First-principles data

crystal	space group	system	method	atomic volume [Å³ per atom]
tetragonal Fr2RbH3	I4/mmm, tetragonal	-2% biaxial strain in the (100) plane	PET-MAD-S 1.6 (machine-learned potential)	30.9
tetragonal V2Pd9In	P4/mmm, tetragonal	-	DFT-r2SCAN	15.0
tetragonal MgCuSn2P4	I-4, tetragonal	-	DFT-r2SCAN	23.0
MgYScAl	F-43m	-	rSCAN	22.8
MgZnSe2	R3m	-1.5% biaxial strain in the (0001) plane	PET-OMat-S (machine-learned potential)	24.8
rhombohedral ordered Cd0.25Zn0.75O	R3m, rhombohedral	-1.6% biaxial strain in the (11-20) plane	DFT-r2SCAN	12.6
trigonal TiPdTe4	P-3m1, trigonal	-	PET-OMat-S (machine-learned potential)	27.0
KTlIn2TeSe3	C2/c	-	r2SCAN+rVV10	32.5